cubic Rb2AgLuI6 (Fm-3m) was studied in r2SCAN+rVV10 shifted to the HSE06 gap, where its threshold energy for direct absorption of 10 per micrometer equals 4.19 eV, its optical absorption coefficient for vertical transitions at a wavelength of 589 nm equals 0.00 per μm and its ideal PCE at 0.5 μm absorber thickness (direct transitions only) equals 0.6 %.
Within r2SCAN+U shifted to the HSE06 gap, Fr2RbMoF6 (Fm-3m) is found to have a threshold energy for direct absorption of 10 per micrometer of 8.16 eV, an optical absorption coefficient for vertical transitions at a wavelength of 589 nm of 0.00 per μm and an ideal PCE at 0.5 μm absorber thickness (direct transitions only) of 0.0 %.
Cs2LiCmCl6 (Fm-3m) was studied in r2SCAN+rVV10 shifted to the HSE06 gap, where its threshold energy for direct absorption of 10 per micrometer equals 6.46 eV, its optical absorption coefficient for vertical transitions at a wavelength of 589 nm equals 0.00 per μm and its ideal PCE at 0.5 μm absorber thickness (direct transitions only) equals 0.0 %.
Within r2SCAN shifted to the HSE06 gap, cubic Li6ZnBr8 (Fm-3m) is found to have a threshold energy for direct absorption of 10 per micrometer of 6.20 eV, an optical absorption coefficient for vertical transitions at a wavelength of 589 nm of 0.00 per μm and an ideal PCE at 0.5 μm absorber thickness (direct transitions only) of 0.0 %.